Crystal; Space group; Case; Method; Λ_median of heat-carrying phonons [nm]; Median group speed of heat-conducting phonon modes [km/s]; κ-weighted median phonon relaxation time [ps]
Ag2TiI6O18; R-3; for T = 300 K; r2SCAN; 3.5; 1.8; 2.5